DFT-r2SCAN predicts that C1 S4 Se3 Y8 [#166] has an Y–C nearest-neighbor distance of 2.55 angstrom, an Y–S nearest-neighbor distance of 2.72 angstrom and an Y–Se nearest-neighbor distance of 2.86 angstrom.

DFT-r2SCAN gives Mg5HfAu6 [Immm] a Mg–Au nearest-neighbor distance of 2.82 angstrom and a Hf–Au nearest-neighbor distance of 2.83 angstrom.

DFT-r2SCAN predicts that Au1 S3 Se2 Y6 [#12] has an Y–S nearest-neighbor distance of 2.79 angstrom, an Y–Au nearest-neighbor distance of 2.85 angstrom and an Y–Se nearest-neighbor distance of 2.88 angstrom.

DFT-r2SCAN gives B4 Ir1 Y1 [#65] a shortest B–B distance of 1.71 angstrom, an Ir–B nearest-neighbor distance of 2.25 angstrom and an Y–B nearest-neighbor distance of 2.63 angstrom.

DFT-r2SCAN predicts that Ca2 Ni1 Sr1 [#12] has a shortest Ni–Ni distance of 2.34 angstrom, a Ca–Ni nearest-neighbor distance of 2.93 angstrom and a Sr–Ni nearest-neighbor distance of 3.76 angstrom.

DFT-r2SCAN predicts that Co1 Ir2 Ru1 [#139] has a Co–Ru nearest-neighbor distance of 2.66 angstrom and a shortest Ir–Ir distance of 2.66 angstrom.

DFT-r2SCAN predicts that Hg2 O8 Pt3 [#166] has a Pt–O nearest-neighbor distance of 2.02 angstrom and a Hg–O nearest-neighbor distance of 2.31 angstrom.

DFT-r2SCAN gives C2 Nb1 Th1 [#62] a Nb–C nearest-neighbor distance of 2.19 angstrom and a Th–C nearest-neighbor distance of 2.60 angstrom.

DFT-r2SCAN predicts that Li1 Ni1 Pb1 Sc1 [#216] has a Li–Sc nearest-neighbor distance of 2.76 angstrom, a Ni–Pb nearest-neighbor distance of 2.76 angstrom and a Sc–Ni nearest-neighbor distance of 2.76 angstrom.

r²SCAN+rVV10 gives C24H24N6O8S2Zn [P-1] a H–O nearest-neighbor distance of 0.98 angstrom, a N–H nearest-neighbor distance of 1.02 angstrom, a H–C nearest-neighbor distance of 1.08 angstrom, a shortest N–N distance of 1.26 angstrom, a shortest C–C distance of 1.38 angstrom and an O–S nearest-neighbor distance of 1.46 angstrom.

DFT-r2SCAN predicts that MgPd3Al9 [C2/m] has a Pd–Al nearest-neighbor distance of 2.58 angstrom and a Mg–Al nearest-neighbor distance of 3.09 angstrom.

DFT-r2SCAN predicts that O6 Pt1 Sr2 Zn1 [#12] has a Pt–O nearest-neighbor distance of 1.95 angstrom, a Zn–O nearest-neighbor distance of 2.04 angstrom and a Sr–O nearest-neighbor distance of 2.50 angstrom.

r²SCAN+rVV10 predicts that Mg5Bi2 [C2/c] has a Mg–Bi nearest-neighbor distance of 3.02 angstrom.

DFT-r2SCAN gives F4 H2 Rb2 Si1 [#12] a Si–H nearest-neighbor distance of 1.52 angstrom, a Si–F nearest-neighbor distance of 1.75 angstrom and a Rb–F nearest-neighbor distance of 2.87 angstrom.

DFT-r2SCAN predicts that C40 TiSi2 [P6222] has a shortest Si–Si distance of 2.55 angstrom and a Ti–Si nearest-neighbor distance of 2.58 angstrom.

r²SCAN+rVV10 gives Hf1 K2 Pu2 Se6 [#12] a Hf–Se nearest-neighbor distance of 2.69 angstrom, a Pu–Se nearest-neighbor distance of 2.91 angstrom and a K–Se nearest-neighbor distance of 3.26 angstrom.